First-principles data

formula & case & method & zero-phonon energy for electron capture at a centre of charge 0 [eV] & reorganisation energy λ for electron capture by a centre of charge 0 [eV] & ⟨ħω⟩ (e⁻ capture, initial q = 0) [meV] & lower-bound Huang-Rhys factor for capture of an electron by the defect with charge 0 & classical electron capture barrier for charge state 0 [eV] & E$_{em}$ (radiative e⁻ capture, initial charge 0) [eV] \\
\hline
beta-indium monoselenide & Sb dopant on a Se site (Sb$_\text{Se}$) & r2SCAN+rVV10 with HSE06 band edges & 0.86 & 0.23 & 14 & 16.3 & 0.45 & 0.64 \\